First-principles data

| compound | space group | functional | result |
|---|---|---|---|
| N7 Si4 Ta1 | F-43m | DFT (r2SCAN) | cell volume (Z = 4) 542.9 Å³ |
| As3 B4 Ge4 P1 Si4 | P2 | DFT-PBEsol | conventional cell volume 266.5 Å³; number of formula units Z 1 |